Zr6ZnGa2 (space group P-62m)
functional: DFT-r2SCAN
average Bader volume of Zr: 18.7 Å3
average Bader volume of Zn: 22.5 Å3
average Bader volume of Ga: 25.0 Å3

C16H13BrO2 (space group Cc)
functional: r2SCAN+rVV10
average Bader volume of C: 10.0 Å3
average Bader volume of H: 6.2 Å3
average Bader volume of O: 12.9 Å3
average Bader volume of Br: 35.0 Å3

ZnAlBO4 (space group I-4)
functional: SevenNet-0 (machine-learned potential)
elastic stiffness constant C44: 74.66 GPa
Voigt-Reuss-Hill Poisson ratio ν_VRH: 0.308
isotropic aggregate V_P: 7.606 km s⁻¹
speed of sound (shear waves, polycrystal): 4.009 km s⁻¹
Debye temperature from elastic constants: 609.9 K

Tl3La2PuS6 (space group C2/m)
functional: r2SCAN+rVV10
hull distance: 9 meV per atom
cohesive energy of the solid: 4.80 eV atom⁻¹
theoretical density: 6.52 g/cm^3
formation energy with SOC: -1.618 eV atom⁻¹